Simulation summary

compound  symmetry  method  remark  result
Mg2TiO4  P4122  r2SCAN  signs depend on the cell's orientation  ions' part of the Pockels coefficient (r41) -0.34 pm/V
Y2WO6 (yttrium oxytungstate)  P212121  r2SCAN  signs depend on the cell's orientation  ions' part of the Pockels coefficient (r63) 3.39 pm/V; ions' part of the Pockels coefficient (r41) 2.42 pm/V; ions' part of the Pockels coefficient (r52) 0.75 pm/V
CaZrSi2O7  C2  r2SCAN  signs depend on the cell's orientation  ions' part of the Pockels coefficient (r41) 2.07 pm/V; ions' part of the Pockels coefficient (r43) -1.58 pm/V; ions' part of the Pockels coefficient (r32) -1.11 pm/V; ions' part of the Pockels coefficient (r63) 0.49 pm/V; ions' part of the Pockels coefficient (r52) 0.45 pm/V; ions' part of the Pockels coefficient (r22) 0.33 pm/V
WSeS (tungsten sulfide selenide)  P-6m2  r2SCAN and r2SCAN+rVV10  signs depend on the cell's orientation  ions' part of the Pockels coefficient (r22) -0.02 pm/V
Al1 Ba1 H1 Si1  P3m1  r2SCAN  signs depend on the cell's orientation  ions' part of the Pockels coefficient (r33) 3.66 pm/V; ions' part of the Pockels coefficient (r51) 1.19 pm/V; ions' part of the Pockels coefficient (r22) 0.75 pm/V; ions' part of the Pockels coefficient (r13) 1.55 pm/V
VBO4  I-4  r2SCAN  signs depend on the cell's orientation  ions' part of the Pockels coefficient (r13) 1.09 pm/V; ions' part of the Pockels coefficient (r51) 0.54 pm/V; ions' part of the Pockels coefficient (r63) -0.22 pm/V; ions' part of the Pockels coefficient (r41) 0.09 pm/V
BaAlF5  P212121  r2SCAN  signs depend on the cell's orientation  ions' part of the Pockels coefficient (r52) 0.59 pm/V; ions' part of the Pockels coefficient (r41) 0.50 pm/V; ions' part of the Pockels coefficient (r63) 0.24 pm/V
Ag3 Nb1 S2 Te2  Cmm2  r2SCAN and r2SCAN+rVV10  signs depend on the cell's orientation  ions' part of the Pockels coefficient (r51) 0.03 pm/V; ions' part of the Pockels coefficient (r33) -0.58 pm/V; ions' part of the Pockels coefficient (r13) 1.08 pm/V; ions' part of the Pockels coefficient (r42) -0.26 pm/V; ions' part of the Pockels coefficient (r23) -0.04 pm/V
Ba2Ag2TeSeF2  P4mm  r2SCAN  signs depend on the cell's orientation  ions' part of the Pockels coefficient (r13) -0.93 pm/V; ions' part of the Pockels coefficient (r51) -0.15 pm/V; ions' part of the Pockels coefficient (r33) 0.45 pm/V
titanium tin oxide (TiSnO4)  I41md  r2SCAN  signs depend on the cell's orientation  ions' part of the Pockels coefficient (r51) -4.56 pm/V; ions' part of the Pockels coefficient (r13) 1.66 pm/V; ions' part of the Pockels coefficient (r33) -1.02 pm/V
ZnSe (zinc monoselenide)  R3m  r2SCAN  signs depend on the cell's orientation  ions' part of the Pockels coefficient (r33) -0.26 pm/V; ions' part of the Pockels coefficient (r13) 0.21 pm/V; ions' part of the Pockels coefficient (r51) 0.18 pm/V; ions' part of the Pockels coefficient (r22) -0.03 pm/V
As1 Mg1 P1 Sn1  Cc  r2SCAN and r2SCAN+rVV10  signs depend on the cell's orientation  ions' part of the Pockels coefficient (r23) 0.69 pm/V; ions' part of the Pockels coefficient (r13) -0.73 pm/V; ions' part of the Pockels coefficient (r42) 0.61 pm/V; ions' part of the Pockels coefficient (r51) -0.64 pm/V; ions' part of the Pockels coefficient (r53) 0.22 pm/V; ions' part of the Pockels coefficient (r21) 0.14 pm/V